{"compound": "copper ruthenium oxide CuRuO4", "space_group": "Pnc2", "system": "(001) surface plane", "method": "DFT (r2SCAN)", "adsorption energy of intact H2 (r²SCAN) [eV]": -0.07}